Compound; Space group; Method; Enthalpy of formation [eV atom⁻¹]
TeSeO4; Cc; r²SCAN; -0.9
monoclinic silver telluride AgTe2; C2/m, No. 12; r²SCAN+rVV10; 0.0